| Crystal | Symmetry | Functional | Result |
|---|---|---|---|
| Fe3CoGa | Cm, No. 8 | DFT-r2SCAN | electrons per atom (filled shells, Ga 4p) 2.8; band centre from the Fermi level (filled shells, Ga 4p) -4.03 eV |
| Sc3Fe7Ga2 | R-3m, No. 166 | DFT-r2SCAN | electrons per atom (filled shells, Sc 3d) 1.9; band centre from the Fermi level (filled shells, Sc 3d) -1.57 eV; electrons per atom (filled shells, Fe 3d) 6.8; band centre from the Fermi level (filled shells, Fe 3d) -2.27 eV; electrons per atom (filled shells, Ga 4s) 1.2; band centre from the Fermi level (filled shells, Ga 4s) -6.90 eV |
| Sn2(SO4)3 | P-1, No. 2 | DFT-r2SCAN | electrons per atom (filled shells, Sn 5s) 1.2; band centre from the valence band top (filled shells, Sn 5s) -4.33 eV; electrons per atom (filled shells, Sn 5p) 0.9; band centre from the valence band top (filled shells, Sn 5p) -6.24 eV; electrons per atom (filled shells, S 3p) 1.2; band centre from the valence band top (filled shells, S 3p) -6.83 eV |
| PuMnBe2H8 | P-31m, No. 162 | DFT-r2SCAN | electrons per atom (filled shells, H 1s) 1.0; band centre from the valence band top (filled shells, H 1s) -5.43 eV |
| Cu6AuGe2 | Immm, No. 71 | DFT-r2SCAN | electrons per atom (filled shells, Ge 4p) 3.2; band centre from the Fermi level (filled shells, Ge 4p) -4.29 eV |
| Cu2Ge | P4/nmm, No. 129 | DFT-r2SCAN | electrons per atom (filled shells, Cu 3d) 9.7; band centre from the Fermi level (filled shells, Cu 3d) -3.42 eV; electrons per atom (filled shells, Ge 4s) 1.6; band centre from the Fermi level (filled shells, Ge 4s) -8.60 eV; electrons per atom (filled shells, Ge 4p) 3.2; band centre from the Fermi level (filled shells, Ge 4p) -3.65 eV |
| Tl2CrF5 | P4/mmm | r2SCAN+U | electrons per atom (filled shells, Tl 6s) 1.9; band centre from the valence band top (filled shells, Tl 6s) -2.74 eV; electrons per atom (filled shells, Tl 6p) 0.4; band centre from the valence band top (filled shells, Tl 6p) -3.73 eV; electrons per atom (filled shells, Cr 3d) 3.9; band centre from the valence band top (filled shells, Cr 3d) -2.37 eV |
| Ba2Zn2P2O | C2/m, No. 12 | DFT-r2SCAN | electrons per atom (filled shells, O 2p) 5.3; band centre from the valence band top (filled shells, O 2p) -3.34 eV |
| K2YPaS4 | P2/m, No. 10 | r2SCAN+rVV10 | electrons per atom (filled shells, K 3p) 6.0; band centre from the Fermi level (filled shells, K 3p) -15.29 eV; electrons per atom (filled shells, Y 4d) 1.8; electrons per atom (filled shells, Pa 6d) 2.5; electrons per atom (filled shells, Pa 5f) 1.9; band centre from the Fermi level (filled shells, Pa 5f) -1.06 eV |
| K2NaFeH6 | C2/c, No. 15 | DFT-r2SCAN | electrons per atom (filled shells, K 3p) 6.0; band centre from the valence band top (filled shells, K 3p) -13.83 eV; electrons per atom (filled shells, Fe 3d) 6.8; band centre from the valence band top (filled shells, Fe 3d) -1.45 eV; electrons per atom (filled shells, H 1s) 1.4; band centre from the valence band top (filled shells, H 1s) -3.10 eV |
| YSc5Pd4 | P4/mmm, No. 123 | DFT-r2SCAN | electrons per atom (filled shells, Y 4d) 2.3; band centre from the Fermi level (filled shells, Y 4d) -0.93 eV; electrons per atom (filled shells, Sc 3d) 1.7; band centre from the Fermi level (filled shells, Sc 3d) -2.09 eV; electrons per atom (filled shells, Pd 4d) 9.3; band centre from the Fermi level (filled shells, Pd 4d) -3.68 eV |
| LiP7 | I4_1/acd, No. 142 | DFT-r2SCAN | electrons per atom (filled shells, P 3p) 3.4; band centre from the valence band top (filled shells, P 3p) -3.73 eV |
| RhSe | Cmcm, No. 63 | r2SCAN+rVV10 | electrons per atom (filled shells, Rh 4d) 8.1; band centre from the Fermi level (filled shells, Rh 4d) -3.42 eV; electrons per atom (filled shells, Se 4p) 4.2; band centre from the Fermi level (filled shells, Se 4p) -5.00 eV |
| Na9CeSi4S12 | C2 | DFT-r2SCAN | electrons per atom (filled shells, Ce 5d) 1.6; electrons per atom (filled shells, Ce 4f) 1.2; band centre from the valence band top (filled shells, Ce 4f) -0.22 eV; electrons per atom (filled shells, Si 3p) 2.3; electrons per atom (filled shells, S 3p) 4.9; band centre from the valence band top (filled shells, S 3p) -2.86 eV |
| GaAsS4 | P21/c | r2SCAN+rVV10 | electrons per atom (filled shells, S 3p) 4.5; band centre from the valence band top (filled shells, S 3p) -2.32 eV |
| LiTlMoCl6 | C2 | r2SCAN+U+rVV10 | electrons per atom (filled shells, Tl 6s) 1.9; band centre from the valence band top (filled shells, Tl 6s) -3.07 eV; electrons per atom (filled shells, Tl 6p) 0.7; electrons per atom (filled shells, Mo 4d) 4.4; electrons per atom (filled shells, Cl 3p) 5.4; band centre from the valence band top (filled shells, Cl 3p) -2.42 eV |
| La2Mg3Cu2Al | Cm, No. 8 | DFT-r2SCAN | electrons per atom (filled shells, La 5d) 2.8; band centre from the Fermi level (filled shells, La 5d) -1.86 eV; electrons per atom (filled shells, La 4f) 0.2; band centre from the Fermi level (filled shells, La 4f) -1.40 eV; electrons per atom (filled shells, Cu 3d) 9.7; band centre from the Fermi level (filled shells, Cu 3d) -3.43 eV |
| LaAsP4 | P2_1/m, No. 11 | DFT-r2SCAN | electrons per atom (filled shells, La 5d) 1.9; band centre from the valence band top (filled shells, La 5d) -2.78 eV; electrons per atom (filled shells, La 4f) 0.2; band centre from the valence band top (filled shells, La 4f) -1.75 eV; electrons per atom (filled shells, As 4s) 1.6; band centre from the valence band top (filled shells, As 4s) -10.46 eV |
| Ca2Pd2In | C2/c | DFT-r2SCAN | electrons per atom (filled shells, Pd 4d) 9.5; band centre from the Fermi level (filled shells, Pd 4d) -3.00 eV; electrons per atom (filled shells, In 5s) 1.5; band centre from the Fermi level (filled shells, In 5s) -5.61 eV; electrons per atom (filled shells, In 5p) 2.7; band centre from the Fermi level (filled shells, In 5p) -2.19 eV |
| Y2Cu2Ga | Immm | DFT-r2SCAN | electrons per atom (filled shells, Y 4d) 2.1; band centre from the Fermi level (filled shells, Y 4d) -2.06 eV; electrons per atom (filled shells, Cu 3d) 9.7; band centre from the Fermi level (filled shells, Cu 3d) -3.46 eV; electrons per atom (filled shells, Ga 4s) 1.2; band centre from the Fermi level (filled shells, Ga 4s) -6.70 eV |
| C14H16CoO9 | P-1, No. 2 | r2SCAN+rVV10 | electrons per atom (filled shells, Co 3d) 7.2; band centre from the valence band top (filled shells, Co 3d) -1.97 eV; electrons per atom (filled shells, H 1s) 0.6; band centre from the valence band top (filled shells, H 1s) -7.29 eV; electrons per atom (filled shells, C 2p) 2.6; band centre from the valence band top (filled shells, C 2p) -6.05 eV |
| SrAg2In | P6_3/mmc, No. 194 | DFT-r2SCAN | electrons per atom (filled shells, Ag 4d) 9.8; band centre from the Fermi level (filled shells, Ag 4d) -5.11 eV; electrons per atom (filled shells, In 5s) 1.5; band centre from the Fermi level (filled shells, In 5s) -5.77 eV; electrons per atom (filled shells, In 5p) 3.0; band centre from the Fermi level (filled shells, In 5p) -2.09 eV |
| Pd14InTe | P4/mmm, No. 123 | DFT-r2SCAN | electrons per atom (filled shells, Te 5s) 1.7; band centre from the Fermi level (filled shells, Te 5s) -12.61 eV; electrons per atom (filled shells, Te 5p) 3.7; band centre from the Fermi level (filled shells, Te 5p) -5.61 eV |
| C5H3AgN6 | P2_1/c, No. 14 | r2SCAN+rVV10 | electrons per atom (filled shells, H 1s) 0.6; band centre from the valence band top (filled shells, H 1s) -6.92 eV |